AgZnScS3 (space group R3m) by HSE06 => calculated band gap 1.94 eV
Li2O2·2H2O (space group Immm) by HSE06 => calculated band gap 5.18 eV
BaRh2 (space group Fd-3m), on the lattice of SrRh2 by WC => calculated band gap 0.00 eV; vs observed: unstrained BaRh2 (C15, Fd-3m): band gap 0 eV (a metal, no gap)
ZnMnSe2 (space group R3m) by HSE06 => calculated band gap 2.42 eV